Computed values

We ran DFT-r2SCAN on N4 Nb1 Ti3 in Pm-3m and found that its SC transition temperature (mu star = 0.10) is 26 K and its SC transition temperature (mu star = 0.16) is 19 K.

We ran DFT-r2SCAN on ScRhSi2 in Pnma and found that its SC transition temperature (mu star = 0.10) is 0.00 K and its SC transition temperature (mu star = 0.16) is 0.00 K.

We ran PBEsol+SOC on Zr4Sb2AsP in P-3m1 and found that its SC transition temperature (mu star = 0.10) is 0.00 K and its SC transition temperature (mu star = 0.16) is 0.00 K.

When Ca3 Ni4 Si4 in I-43m is calculated with DFT-r2SCAN, the SC transition temperature (mu star = 0.10) is 0.56 K and the SC transition temperature (mu star = 0.16) is 0.00 K.

We ran DFT-r2SCAN on In5 Y3 in Cmcm and found that its SC transition temperature (mu star = 0.10) is 0.30 K and its SC transition temperature (mu star = 0.16) is 0.00 K.

We ran DFT-r2SCAN on C14 Laves phase ZrRu2 and found that its SC transition temperature (mu star = 0.10) is 9.5 K and its SC transition temperature (mu star = 0.16) is 5.9 K.

We ran DFT-r2SCAN on P2 Sc3 in Pnma and found that its SC transition temperature (mu star = 0.10) is 0.00 K and its SC transition temperature (mu star = 0.16) is 0.00 K.

We ran PBEsol+SOC on Au1 Mg2 Sr1 in Cmcm and found that its SC transition temperature (mu star = 0.10) is 0.00 K and its SC transition temperature (mu star = 0.16) is 0.00 K.

When In5 La1 Rh1 in P4/mmm is calculated with DFT-r2SCAN, the SC transition temperature (mu star = 0.10) is 0.00 K and the SC transition temperature (mu star = 0.16) is 0.00 K.

When Cu1 Ge1 Ta4 in I422 is calculated with PBEsol+SOC, the SC transition temperature (mu star = 0.10) is 0.59 K and the SC transition temperature (mu star = 0.16) is 0.00 K.